[r2SCAN+rVV10] Tl2Cr2TiSe6 (C2/m): cell volume (22 atoms) = 538.6 Å³
[PBE+U] Co2CsF5 (Imma): cell volume = 546.9 Å³, number of formula units Z = 4, volume per atom = 17.09 Å³
[vdW-DF-C09] Cu2GeSSe2 (Cmc21): volume of the unit cell (24 atoms) = 500.2 Å³, volume per atom = 20.84 Å³
[r²SCAN] ReTa (Pm-3m): unit cell volume = 32.36 Å³, number of formula units Z = 1
[r2SCAN+rVV10] Al2Ca3P4 (C2/c): unit cell volume = 793.8 Å³, number of atoms in the cell = 36
[r2SCAN+rVV10] CaSr5Br12 (C2/m): unit cell volume = 1282 Å³, number of atoms in the cell = 36
[GGA-PBEsol] BiCa3ClBr2 (P4/mmm): cell volume V = 220.3 Å³, number of formula units Z = 1
[GGA-PBEsol] Nb3Ta (Fm-3m): unit cell volume (16 atoms) = 280.4 Å³, volume per atom = 17.52 Å³
[r²SCAN] cubic perovskite rubidium cadmium chloride: cell volume V = 142.2 Å³, number of atoms in the cell = 5, volume per atom = 28.44 Å³
[PBE+D4] AlBN2 (P-3m1): unit cell volume = 95.44 Å³, number of formula units Z = 2
[HSE] SnGe5Si2 (Amm2): conventional cell volume = 377.1 Å³, number of formula units Z = 2
[r2SCAN+rVV10] MoWTa2Se8 (P3m1): cell volume V = 257.6 Å³, number of formula units Z = 1, volume per atom = 21.47 Å³
[MACE-MPA-0 (machine-learned potential)] Nb4Ta3N7 (C2/m): cell volume V (28 atoms) = 312.0 Å³
[GAM] SnMnSr (P4/nmm): unit cell volume (Z = 2) = 178.5 Å³
[r2SCAN-L] cobalt distannide (Fm-3m): cell volume = 235.4 Å³, number of formula units Z = 4
[HISS] SrTiSi2O7 (Cmcm): volume of the conventional unit cell = 543.5 Å³, number of formula units Z = 4
[AM05] GaScO3 (R3c): unit cell volume (hexagonal axes) = 321.7 Å³, number of formula units Z = 6, volume per atom = 10.72 Å³
[PBE+D3(BJ)] selenium (Pm-3m): cell volume (1 atom) = 21.69 Å³, volume per atom = 21.69 Å³
[MACE-MPA-0 (machine-learned potential)] ZrP2S6 (Fdd2): cell volume V = 2048 Å³, number of atoms in the cell = 72
[r²SCAN] Pt2PdSc4 (I4/mmm): cell volume = 261.9 Å³, number of formula units Z = 2
[GGA-PBEsol] Pb3CdTe4 (P4/mmm): unit-cell volume (8 atoms) = 255.5 Å³
[PET-MAD-S 1.6 (machine-learned potential)] rhombohedral Al4C3 (R-3m): unit cell volume (hexagonal axes, 21 atoms) = 242.1 Å³, volume per atom = 11.53 Å³
[SevenNet-0 (machine-learned potential)] Zn3MgO4 (Cm): unit-cell volume = 395.9 Å³, number of formula units Z = 4
[r2SCAN+rVV10] Bi5Sn2Na4 (P2/m): conventional cell volume = 314.2 Å³, number of atoms in the cell = 11
[r²SCAN] PbRhZr (F-43m): conventional cell volume (Z = 4) = 263.8 Å³
[r2SCAN+rVV10] C11H12N2O2 (P-1): cell volume V (54 atoms) = 483.8 Å³
[DFT-LDA] In3As2Sb (P63mc): cell volume (12 atoms) = 358.4 Å³
[GGA-PBEsol] Ni3Co3Fe2 (Pmmm): unit cell volume = 84.48 Å³, number of atoms in the cell = 8, volume per atom = 10.56 Å³
[r²SCAN] SnCdCs2Br6 (Fm-3m): cell volume (Z = 4) = 1472 Å³
[GGA-PBEsol] SnO2 (P3121): unit cell volume (9 atoms) = 148.1 Å³
[PET-MAD-S 1.6 (machine-learned potential)] lead selenite (P21/m): cell volume V (Z = 2) = 159.5 Å³
[r2SCANh] indium monoselenide (I4/mmm): unit-cell volume = 198.9 Å³, number of formula units Z = 4